DFT results

Eliashberg theory (on r2SCAN's linear response, with PBEsol's spin-orbit correction) run on 1T-RhTe2, spin-orbit: if heavy finished: superconducting temperature by isotropic Eliashberg theory = 2.9 K, superconducting temperature by anisotropic Eliashberg theory in r2SCAN, with any correction for spin-orbit coupling = 3.0 K, electron-phonon coupling λ = 0.74, logarithmic mean energy of the phonons that couple in r2SCAN, with any correction for spin-orbit coupling = 8.9 meV, Sommerfeld coefficient γ in r2SCAN, with any correction for spin-orbit coupling = 7.04 mJ/(mol K²), London penetration depth without defects in r2SCAN, with any correction for spin-orbit coupling = 56 nm; vs experiment: RhTe2 (pyrite type, Pa-3): superconducting temperature = 1.51 K (low-temperature modification)
isotropic Eliashberg theory in PBEsol run on tetragonal NbTi3C4 in #139 finished: superconducting temperature by isotropic Eliashberg theory = 0.8 K
isotropic Eliashberg theory in r2SCAN run on Nb3GaC in Cmcm finished: superconducting temperature by isotropic Eliashberg theory = 1.7 K